DFT results

Task: estimate the r2SCAN result for beta-MgPd3.
Answer: V/N 15.2 Å³ per atom

Task: estimate the r2SCAN result for Tl2MnScO6 (space group P1).
Answer: valence-band separation Ev1 − Ev2 within the VBM spin channel 1.09 eV

Q: What does HSE06 give for aluminum replacing silicon (AlSi) in SiSeS (space group C2/m) (remark: further charges may be stable)?
A: The ε(-/0) − Ev is 0.63 eV and the Ec − ε(-/0) is 2.51 eV.

Task: estimate the r2SCAN result for the W-Ni-Rh-Pt compound WNi2RhPt (space group P2_1/m).
Answer: interband ε2 at 3 eV 28 and interband ε2 at 5 eV 9.1

Task: estimate the r2SCAN result for AgAsO2 (space group C2) (remark: signs depend on the cell's orientation).
Answer: Pockels coefficient r32 -0.25 pm/V and Pockels coefficient r41 0.12 pm/V

Q: What does r2SCAN give for RbLa3Hf4Sb2Te2O24 (space group P-3)?
A: The surface energy weighted by Wulff facet area fractions is 0.63 J/m², the Wulff area fraction of the main facet family is 66 %, the flatness of the Wulff polyhedron is 3.57, the crystal elongation from the Wulff construction is 1 and the nanoparticle formation energy (size 5 nm) is -2.604 eV atom⁻¹.

Task: estimate the r2SCAN result for the Ca-Cu-Ag-Al compound CaCuAg2Al2 (space group Cmmm).
Answer: absolute value of the nuclear quadrupole coupling constant of copper 1.75 MHz, highest nuclear quadrupole resonance frequency of copper 0.973 MHz, Ag-site Vzz 6.78 ×10²¹ V/m², asymmetry parameter of the electric field gradient at Ag 0.68, Al-site Vzz -2.08 ×10²¹ V/m² and asymmetry parameter of the electric field gradient at Al 0.69

Task: estimate the LDA result for CuGa2AsSe2 (space group I-4m2).
Answer: lowest zone-center optical phonon frequency (negative if imaginary) 59.36 cm-1

Task: estimate the HSE06 result for Al on Hf's site next to Ga on Hf's site in HfZrO4 (space group Pc) (an ordered alloy) (remark: the host may rearrange around Al_Hf–Ga_Hf(0); the host may rearrange around Al_Hf(+1); the host may rearrange around Ga_Hf(+1)).
Answer: E_bind (energy released on pairing) for Fermi level at the host's own trapped hole's level 1.32 eV

Task: estimate the r2SCAN result for terbium platinum germanide (TbPtGe) (space group Pnma).
Answer: reflectivity at 450 nm 38 %, reflectivity at 550 nm 44 %, reflectivity at 633 nm 45 % and reflectivity at 650 nm 45 %

Task: estimate the r2SCAN result for Mg4Pt2InAl (space group P-6m2).
Answer: ε1 at 633 nm 2.6 and ε2 at 633 nm 18

Q: What does r2SCAN give for MgZn3Se4 (space group I-42m)?
A: The stiffness matrix element C11 is 81.9 GPa, the stiffness matrix element C12 is 50.4 GPa, the stiffness matrix element C13 is 50.5 GPa, the stiffness matrix element C33 is 81.9 GPa, the stiffness matrix element C44 is 35.6 GPa and the stiffness matrix element C66 is 35.6 GPa.

Q: What does r2SCAN+U give for LaNiB3O7 (space group Cmme)?
A: The stiffness matrix element C11 is 378 GPa, the stiffness matrix element C12 is 134 GPa, the stiffness matrix element C13 is 96.8 GPa, the stiffness matrix element C22 is 449 GPa, the stiffness matrix element C23 is 111 GPa and the stiffness matrix element C33 is 370 GPa.

Task: estimate the HSE06+BSE result for C6H2F4 (space group P2_1/c).
Answer: ground-state direct-exciton binding energy 2.340 eV and refractive index at λ = 589 nm from the Bethe–Salpeter equation 1.774

Q: What does r2SCAN with HSE06 band edges give for a barium monovacancy (VBa) in Ba3Ir(CN)3 (space group P6_3/m) (optimal growth conditions for forming the defect) (remark: further charges may be stable)?
A: The formation energy in the -2 charge state with the Fermi level at the valence band maximum is 2.76 eV.

Q: What does r2SCAN+U give for copper niobium oxide (CuNbO3) (space group R3c)?
A: The incompressibility is 171 GPa.